First-principles data

- ErRe2SiC (Cmcm): DFT-r2SCAN (remark: 4f moments left out) net magnetic moment μ 0.00 μB/atom
- BiSn3Se4Br (Cm): r2SCAN+rVV10 net magnetic moment μ 0.00 μB/atom
- ordered SrSe0.5S0.5 (R-3m): r2SCAN+rVV10 net magnetic moment μ 0.00 μB/atom
- LiSnP (P3m1): DFT-r2SCAN net magnetic moment μ 0.00 μB/atom